Simulation summary

Calculations on Sr$_{2}$IrZn$_{3}$Sn$_{4}$ in No. 115 with r²SCAN yield a Re ε$_{r}$ at 633 nm wavelength of -0.89 and an imaginary part of the dielectric constant at a wavelength of 633 nm of 18.

With r²SCAN, we obtain for MgCo2Ga in P4/mmm a Re ε$_{r}$ at 633 nm wavelength of -2.3 and an imaginary part of the dielectric constant at a wavelength of 633 nm of 22.

With r2SCAN+rVV10, we obtain for Bi$_{5}$S$_{7}$ in No. 12 a Re ε$_{r}$ at 633 nm wavelength of 17 and an imaginary part of the dielectric constant at a wavelength of 633 nm of 4.8.

Calculations on TmIr2 in Fd-3m with r²SCAN yield a Re ε$_{r}$ at 633 nm wavelength of -3.9 and an imaginary part of the dielectric constant at a wavelength of 633 nm of 40.

Calculations on AuCu3-type PuPd3 in Pm-3m with r²SCAN yield a Re ε$_{r}$ at 633 nm wavelength of 20 and an imaginary part of the dielectric constant at a wavelength of 633 nm of 9.3.

With r²SCAN, we obtain for Mg9GaSn2 in P4/mmm a Re ε$_{r}$ at 633 nm wavelength of -24 and an imaginary part of the dielectric constant at a wavelength of 633 nm of 42.

With r²SCAN, we obtain for Pr$_{3}$Ni$_{4}$Ge$_{4}$ in No. 71 a Re ε$_{r}$ at 633 nm wavelength of -2.0 and an imaginary part of the dielectric constant at a wavelength of 633 nm of 13.

With r²SCAN, we obtain for Ca3RhGa3 in C2/m a Re ε$_{r}$ at 633 nm wavelength of -4.7 and an imaginary part of the dielectric constant at a wavelength of 633 nm of 15.

Calculations on Cu$_{6}$SnSi in No. 25 with r²SCAN yield a Re ε$_{r}$ at 633 nm wavelength of 4.2 and an imaginary part of the dielectric constant at a wavelength of 633 nm of 12.

Calculations on Mg$_{5}$Ag$_{6}$Sn in No. 65 with r²SCAN yield a Re ε$_{r}$ at 633 nm wavelength of -14 and an imaginary part of the dielectric constant at a wavelength of 633 nm of 22.

With r²SCAN, we obtain for L10 MnPd in P4/mmm a Re ε$_{r}$ at 633 nm wavelength of 14 and an imaginary part of the dielectric constant at a wavelength of 633 nm of 41.

Calculations on HfNbGeC in No. 164 with r²SCAN yield a Re ε$_{r}$ at 633 nm wavelength of 5.0 and an imaginary part of the dielectric constant at a wavelength of 633 nm of 19.

With r2SCAN+rVV10, we obtain for LaYPSe in No. 160 a Re ε$_{r}$ at 633 nm wavelength of 3.6 and an imaginary part of the dielectric constant at a wavelength of 633 nm of 1.1.

With r²SCAN, we obtain for ScRu$_{2}$Sn in No. 123 a Re ε$_{r}$ at 633 nm wavelength of 9.9 and an imaginary part of the dielectric constant at a wavelength of 633 nm of 14.

Calculations on ScRhCuGa in No. 216 with r²SCAN yield a Re ε$_{r}$ at 633 nm wavelength of -2.5 and an imaginary part of the dielectric constant at a wavelength of 633 nm of 12.

With r²SCAN, we obtain for Ca$_{5}$Pt$_{3}$ in No. 140 a Re ε$_{r}$ at 633 nm wavelength of -4.2 and an imaginary part of the dielectric constant at a wavelength of 633 nm of 14.

With r²SCAN, we obtain for La$_{2}$Ni$_{4}$SnGe$_{3}$ in No. 115 a Re ε$_{r}$ at 633 nm wavelength of -0.85 and an imaginary part of the dielectric constant at a wavelength of 633 nm of 14.

With r²SCAN, we obtain for Ta$_{6}$CrAl in No. 200 a Re ε$_{r}$ at 633 nm wavelength of -11 and an imaginary part of the dielectric constant at a wavelength of 633 nm of 34.

With r²SCAN, we obtain for HfTiNb in No. 12 a Re ε$_{r}$ at 633 nm wavelength of 0.57 and an imaginary part of the dielectric constant at a wavelength of 633 nm of 20.

Calculations on WRuIr$_{6}$ in No. 123 with r²SCAN yield a Re ε$_{r}$ at 633 nm wavelength of -7.1 and an imaginary part of the dielectric constant at a wavelength of 633 nm of 39.

Calculations on Zr$_{3}$Se in No. 62 with r²SCAN yield a Re ε$_{r}$ at 633 nm wavelength of 3.2 and an imaginary part of the dielectric constant at a wavelength of 633 nm of 25.

With r²SCAN, we obtain for Pd$_{5}$SnAs in No. 123 a Re ε$_{r}$ at 633 nm wavelength of -8.5 and an imaginary part of the dielectric constant at a wavelength of 633 nm of 26.

With r²SCAN, we obtain for Sr$_{5}$Sn$_{4}$ in No. 12 a Re ε$_{r}$ at 633 nm wavelength of 7.7 and an imaginary part of the dielectric constant at a wavelength of 633 nm of 17.

Calculations on LaZnGa$_{4}$ in No. 63 with r²SCAN yield a Re ε$_{r}$ at 633 nm wavelength of -14 and an imaginary part of the dielectric constant at a wavelength of 633 nm of 25.